Simulation summary

r2SCAN predicts that Sc2HfCuAu2Zn3 in #38 has a permittivity at 633 nm (ε1) of -4.5 and a permittivity at 633 nm (ε2) of 23.

r²SCAN + SOC gives NaTaO3 in #63 a r2SCAN gap with the coupling of 2.85 eV. Experiment gives NaTaO3 (perovskite, Pnma) a band gap of 4.0 eV (powder, solid-state synthesis at 850 °C).

r2SCAN gives a (11-20) thin film of Ta2VC2 (about 9 Å thick (on the ordered crystal's own axes), with Hf for the outermost Ta) a density of states within about 0.2 eV of the Fermi level of 0.389 states/eV per atom.

r2SCAN predicts that Mg4Pd2CuAu in R-3m has a bulk modulus of 94 GPa.